stannite Cu2CdSnSe4 in I-42m was studied in r2SCAN, where its reflectance dip wavelength equals 600 nm and its R at the reflectance dip equals 24 %. Within r2SCAN+U, Ca$_{3}$Mo$_{2}$O$_{7}$ in #9 is found to have a m*$_{h}$,∥c of 2.2 m0 and an effective hole mass parallel to b of 3.2 m0. Within r2SCAN, Heusler SmAu2In is found to have a 11 component of the elastic stiffness tensor in Voigt notation of 118 GPa, a 12 component of the elastic stiffness tensor in Voigt notation of 87.3 GPa and a 44 component of the elastic stiffness tensor in Voigt notation of 27.2 GPa. Ca$_{2}$Ag$_{3}$Ga in #166 was studied in HSE06, where its lowest optical phonon frequency at Γ (imaginary shown as negative) equals 68.06 cm^-1. Within PBEsol, Pd$_{2}$CoSb in #225 is found to have a cell volume per atom of 15.1 A^3/atom. Within r2SCAN, Ca$_{4}$Pd$_{2}$Ag$_{5}$ in #10 is found to have a cell volume per atom of 22.8 A^3/atom. MgZnS2 in Cm was studied in r2SCAN, where its low-frequency dielectric constant equals 7.4. Within r2SCAN+U+rVV10, CrO(PO$_{4}$) in #85 is found to have an exfoliation energy normalised by in-plane area of 24.7 meV Å⁻², an exfoliation energy of 61 meV/atom, a monolayer E$_{vac}$ − E$_{VBM}$ of 7.89 eV and an electron affinity of the monolayer of 5.70 eV. Sc$_{3}$Ga$_{2}$Al$_{4}$ in #12 was studied in r2SCAN, where its modulus of rigidity equals 69.2 GPa, its elastic modulus equals 165 GPa, its Poisson's coefficient ν equals 0.19, its crystal density equals 3.94 g/cm^3, its K equals 88.0 GPa and its universal anisotropy index A^U equals 0.32. Ca$_{6}$CTeCl$_{6}$ in #123 was studied in LDA, where its cell volume per atom equals 24.5 A^3/atom. La$_{2}$CuGa$_{4}$Al$_{3}$ in #115 was studied in r2SCAN, where its average Bader charge of La equals 1.42 e, its average Bader charge of Cu equals -0.40 e, its average Bader charge of Ga equals -1.41 e and its average Bader charge of Al equals 1.07 e. InGa5Sn in P4/mmm was studied in r2SCAN, where its zz component of the In electric-field-gradient tensor in its principal axis system equals 5.31 ×10²¹ V/m², its η$_{Q}$(In) equals 0.00, its absolute value of eQV_zz/h at the indium nucleus equals 99.1 MHz and its In NQR frequency ν$_{NQR}$ (highest line) equals 16.5 MHz. NH$_{4}$NaS in #166 was studied in r2SCAN+rVV10, where its zz component of the Na electric-field-gradient tensor in its principal axis system equals -0.026 ×10²¹ V/m², its η$_{Q}$(Na) equals 0.00, its absolute value of eQV_zz/h at the sodium nucleus equals 0.066 MHz, its Na NQR frequency ν$_{NQR}$ (highest line) equals 0.033 MHz, its zz component of the N electric-field-gradient tensor in its principal axis system equals 0.87 ×10²¹ V/m² and its η$_{Q}$(N) equals 0.00. Within r2SCAN with HSE06 band edges, vanadium replacing copper in CuGaTeS in #9 (at the allowed chemical potentials that minimize its formation energy) is found to have an energy of defect formation with the Fermi level at the gap centre of 1.64 eV. Within r2SCAN, TiNb$_{2}$B$_{2}$ in #127 is found to have a free-carrier plasma frequency of 4.5 eV, a v$_{F}$,rms of 0.39 ×10⁶ m/s, a total DOS at the Fermi level (both spins) of 0.61 per eV per atom, an electron–phonon coupling constant λ of 0.41, a transport e-ph coupling strength (λ$_{tr}$) of 0.43 and a phonon energy ħω where cumulative λ$_{tr}$(ω) reaches λ$_{tr}$/2 of 27 meV. Within r2SCAN+rVV10 and r2SCAN, C$_{3}$H$_{8}$ON$_{2}$ in #43 is found to have an electron Fröhlich coupling constant of 1.84, an electron polaron binding energy E$_{p}$ of 100 meV, an e⁻ polaron eff. mass of 1.3 m0, a hole polaron coupling constant (Froehlich alpha) of 3.48 and an E$_{b}$ (hole polaron) of 192 meV. Within r2SCAN+rVV10, CeTe in Pm-3m is found to have a crystal density of 7.53 g/cm^3. Within r2SCAN, Sc$_{2}$SeS$_{2}$ in #70 (temperature: 300) is found to have a lattice contribution to the thermal conductivity at room temperature, maximized over direction (Boltzmann equation, r2SCAN functional) of 5.40 W/m-K, a direction-averaged phonon thermal conductivity of the isotopically pure crystal at room temperature from the Boltzmann transport equation with r2SCAN of 5.15 W/m-K, a proportion of heat-carrying phonon scattering due to four-phonon interactions in an r2SCAN BTE calculation at room temperature of 4.1 %, a phonon mean free path at which the normalized cumulative κ$_{L}$ reaches 0.5 (BTE with r2SCAN, T = 300 K) of 60.6 nm, a lattice thermal conductivity κ$_{a}$ at room temperature from r2SCAN BTE calculations of 5.40 W/m-K and a κ$_{lat}$,b (300 K, BTE, r2SCAN) of 5.10 W/m-K. The silicon-chlorine pair ($\mathrm{Si_{Zr}}$–$\mathrm{Cl_{O}}$) in monoclinic ZrO$_{2}$ was studied in HSE06, where its metastable charge-state transition level (2+/1+) referenced to the VBM equals 0.43 eV, its metastable charge-state transition level (2+/1+) under the CBM equals 4.78 eV, its metastable charge-state transition level (1+/0) referenced to the VBM equals 4.98 eV, its metastable charge-state transition level (0/1−) referenced to the VBM equals 4.76 eV and its metastable charge-state transition level (0/1−) under the CBM equals 0.45 eV. Within HSE06+BSE, SrHfN$_{2}$O$_{8}$ in #147 is found to have a ground-state direct-exciton binding energy of 1.369 eV, an excitation energy of the lowest-lying bright excitonic state of 4.776 eV, an absorption edge at α = 10 μm⁻¹ of 4.709 eV, a spectral reflectance at 589 nm of 9.824 % and a real part of the complex refractive index at 589 nm of 1.913. KBiSSe (11-20) in #160 (8.3 Å thick) was studied in r2SCAN, where its surface ionization energy equals 4.60 eV. PbCdSeTe in #115 was studied in LDA, where its orientationally averaged effective hole mass (harmonic average) equals 0.541 m0. Within r2SCAN+U, CsSrNpBr$_{6}$ in #163 is found to have a magnitude of the spin contribution to the neptunium magnetic moment in the presence of SOC of 3.65 μB and a net spin moment with SOC of 3.88 μB per formula unit. Cu$_{3}$AsS$_{4}$ (102) in #121 was studied in r2SCAN, where its E$_{surf}$ equals 0.35 J/m².